Calculated properties

- Rb3NiO2 in P4_12_12: DFT (r2SCAN) distance between the nearest nickel and oxygen atoms 1.76 angstrom, distance between the nearest rubidium and oxygen atoms 2.71 angstrom
- Ag3Au4Al2 in C2/m: DFT (r2SCAN) distance between the nearest gold and aluminum atoms 2.59 angstrom, distance between the nearest silver and aluminum atoms 2.79 angstrom, distance between the nearest silver and gold atoms 2.85 angstrom
- Mg2Cu4Ga3 in Cmce: DFT (r2SCAN) distance between the nearest copper and gallium atoms 2.44 angstrom, distance between the nearest magnesium and copper atoms 2.78 angstrom
- SrCa2PdPt8 in R-3m: DFT (r2SCAN) distance between the nearest palladium and platinum atoms 2.68 angstrom, minimum Pt–Pt interatomic distance 2.69 angstrom, distance between the nearest calcium and platinum atoms 3.09 angstrom, distance between the nearest strontium and platinum atoms 3.13 angstrom
- CsTl2TiBr8 in P2/m: r2SCAN+rVV10 distance between the nearest titanium and bromine atoms 2.51 angstrom, minimum Br–Br interatomic distance 2.91 angstrom, distance between the nearest thallium and bromine atoms 3.21 angstrom, distance between the nearest cesium and bromine atoms 3.79 angstrom
- La2CoGe3 in P6/mmm: DFT (r2SCAN) distance between the nearest cobalt and germanium atoms 2.33 angstrom, distance between the nearest lanthanum and germanium atoms 3.24 angstrom
- C5H5N5 in P21/c: r2SCAN+rVV10 distance between the nearest carbon and hydrogen atoms 1.08 angstrom, distance between the nearest carbon and nitrogen atoms 1.31 angstrom
- MgNiP in Pnma: DFT (r2SCAN) distance between the nearest nickel and phosphorus atoms 2.29 angstrom, distance between the nearest magnesium and phosphorus atoms 2.65 angstrom
- C4H18Cl4CoN8O4 in P2_1/c: r2SCAN+rVV10 distance between the nearest oxygen and hydrogen atoms 0.98 angstrom, distance between the nearest nitrogen and hydrogen atoms 1.01 angstrom, distance between the nearest carbon and oxygen atoms 1.24 angstrom, distance between the nearest carbon and nitrogen atoms 1.32 angstrom, distance between the nearest cobalt and oxygen atoms 2.07 angstrom, distance between the nearest hydrogen and chlorine atoms 2.16 angstrom
- CsMnCl4 in C2/m: r2SCAN+U+rVV10 distance between the nearest manganese and chlorine atoms 2.23 angstrom, distance between the nearest cesium and chlorine atoms 3.48 angstrom
- ScTa2NbC4 in P2/m: DFT (r2SCAN) distance between the nearest tantalum and carbon atoms 2.21 angstrom, distance between the nearest niobium and carbon atoms 2.26 angstrom, distance between the nearest scandium and carbon atoms 2.27 angstrom
- Zn3MnO4 in I-42m: r2SCAN+U distance between the nearest zinc and oxygen atoms 1.97 angstrom, distance between the nearest manganese and oxygen atoms 2.05 angstrom
- K3InBi2 in Ibam: r2SCAN+rVV10 distance between the nearest indium and bismuth atoms 2.99 angstrom, distance between the nearest potassium and bismuth atoms 3.53 angstrom
- Th3P4 (thorium(IV) phosphide) in I-43d: DFT (r2SCAN) distance between the nearest thorium and phosphorus atoms 2.95 angstrom
- Au(AsF6)F in P2_1/c: r2SCAN+rVV10 distance between the nearest arsenic and fluorine atoms 1.70 angstrom, distance between the nearest gold and fluorine atoms 2.06 angstrom
- Mg2Hf2Ti in I4/mmm: DFT (r2SCAN) distance between the nearest hafnium and titanium atoms 2.98 angstrom, minimum Mg–Mg interatomic distance 3.02 angstrom
- C2H8N10O2 in P2_1/c: r2SCAN+rVV10 distance between the nearest hydrogen and nitrogen atoms 1.03 angstrom, distance between the nearest oxygen and nitrogen atoms 1.29 angstrom, minimum N–N interatomic distance 1.31 angstrom, distance between the nearest carbon and nitrogen atoms 1.34 angstrom
- Ni3Au2In2 in R-3m: DFT (r2SCAN) distance between the nearest nickel and indium atoms 2.53 angstrom, distance between the nearest nickel and gold atoms 2.61 angstrom
- Ta4GaC3 in P6_3/mmc: DFT (r2SCAN) distance between the nearest tantalum and carbon atoms 2.17 angstrom, distance between the nearest tantalum and gallium atoms 2.82 angstrom
- Ca2YMgS4 in P2/m: DFT (r2SCAN) distance between the nearest magnesium and sulfur atoms 2.68 angstrom, distance between the nearest yttrium and sulfur atoms 2.75 angstrom, distance between the nearest calcium and sulfur atoms 2.78 angstrom
- Zn2GeBr6 in C2/c: r2SCAN+rVV10 distance between the nearest zinc and bromine atoms 2.36 angstrom, distance between the nearest germanium and bromine atoms 2.59 angstrom
- PdAu14Sn in Amm2: DFT (r2SCAN) minimum Au–Au interatomic distance 2.84 angstrom, distance between the nearest palladium and tin atoms 2.86 angstrom
- MgRhAg2 in P4/mmm: DFT (r2SCAN) minimum Ag–Ag interatomic distance 2.76 angstrom, distance between the nearest magnesium and rhodium atoms 2.76 angstrom
- V12RuGe3 in Pmmm: DFT (r2SCAN) minimum V–V interatomic distance 2.25 angstrom, distance between the nearest vanadium and germanium atoms 2.62 angstrom, distance between the nearest vanadium and ruthenium atoms 2.62 angstrom